First-principles data

Compound  Symmetry  Case  Theory  Remark  Result
MnGa2AlSe6  C2/c, No. 15  -  r2SCAN  -  Bader partial charge averaged over Mn sites 1.20 e; Bader partial charge averaged over Ga sites 1.10 e; Bader partial charge averaged over Al sites 2.23 e; Bader partial charge averaged over Se sites -0.94 e
Pm-3m MgPd(110) on P21/c Ca3WO6(010)  -  -  r2SCAN+rVV10 with HSE06 band edges  this method failed a lab check: a barrier's change between two metals on one substrate  barrier height ΦBn 0.28 eV; barrier height ΦBp 4.34 eV
AgCuAl4  P4/mmm, No. 123  -  r2SCAN+SOC  -  volume 17 Å³/atom
Mg2CdO3  P-3m1, No. 164  -  r2SCAN  -  αe 1.48; polaron binding energy E_pol (electron) 111 meV; polaronic electron mass 0.43 m_0; average ħω_LO 73 meV
Cs2InCrF6  Fm-3m, No. 225  -  r2SCAN+U shifted to the HSE06 gap  -  direct optical absorption onset E_onset at 10 μm⁻¹ 4.54 eV; direct optical absorption coefficient α at λ = 589 nm 0.00 per μm; η_max of an ideal 0.5 μm thick solar cell (direct transitions only) 0.0 %
CsCeScS5  Cmcm, No. 63  -  r2SCAN+rVV10  -  electron DOS mass mde 21 m_0; 300 K effective density of conduction-band states NC 2.5e+21 cm^-3; energy offset of the second conduction band from the first 0.00 eV; mh* 1.5 m_0; effective hole mass for density of states calculations 2.3 m_0; VB effective density of states at 300 K 8.7e+19 cm^-3
Cd5(BO3)3Cl  Cm, No. 8  -  r2SCAN  -  shear modulus 31.1 GPa; E 85.2 GPa; negative ratio of transverse to axial strain 0.37; crystallographic density Dx 5.66 g/cc; bulk modulus under hydrostatic loading 107 GPa; elastic anisotropy (universal index) 0.53
Ba4ZrSn2RuO12  R-3m  -  MACE-MPA-0+D3(BJ) (machine-learned potential)  -  formation energy from the elements -2.6 eV/atom
LuHf2NbO8  I-4, No. 82  -  HSE06+BSE  doubtful  binding energy Eb of the lowest-energy direct exciton 0.669 eV; E_opt (first bright exciton) 4.425 eV; refractive index at 589 nm including excitonic effects 2.262
fergusonite LuNbO4  C2/c  P substituting for O (4-fold site), 12.5% P  r2SCAN  -  M_tot per cell 1 μB; maximum site-projected spin moment 0.449 μB
BaCa2WN4  Pbca, No. 61  -  r2SCAN  -  energy spacing of the two uppermost valence bands 0.00 eV
Ca2Mg(PO4)2·2H2O  P-1  electrons  HSE06 + SOC  -  thermopower at 300 K for a doping level of 1e+18 cm⁻³ -398 μV K⁻¹; thermopower at 300 K for a doping level of 1e+19 cm⁻³ -208 μV K⁻¹; thermopower at 300 K for a doping level of 1e+20 cm⁻³ -66 μV K⁻¹
CsNaMnCl6  P312  -  r2SCAN+U+rVV10  -  Vzz(Cs) -6.08 ×10²¹ V/m²; electric field gradient asymmetry η at the cesium nucleus 0.00; size of the Cs NMR quadrupolar coupling CQ 0.504 MHz; position of the highest-frequency peak in the cesium NQR spectrum 0.108 MHz; Vzz(Na) 0.52 ×10²¹ V/m²; electric field gradient asymmetry η at the sodium nucleus 0.00
ordered MgTe0.75S0.25  Pmm2, No. 25  -  r2SCAN+rVV10  -  volume 30 Å³/atom
NaGdTe2  R-3m, No. 166  -  r2SCAN+rVV10  -  size of the Gd NMR quadrupolar coupling CQ 2.19 MHz; position of the highest-frequency peak in the gadolinium NQR spectrum 1.19 MHz; Vzz(Te) -0.24 ×10²¹ V/m²; electric field gradient asymmetry η at the tellurium nucleus 0.00
NaNpBr5  C2/c, No. 15  -  r2SCAN+rVV10 shifted to the HSE06 gap  -  direct optical absorption onset E_onset at 1 μm⁻¹ 3.18 eV; calculated excess of the optical onset over the energy gap 0.41 eV; direct optical absorption onset E_onset at 10 μm⁻¹ 3.57 eV; direct optical absorption coefficient α at λ = 589 nm 0.00 per μm; η_max of an ideal 0.5 μm thick solar cell (direct transitions only) 2.9 %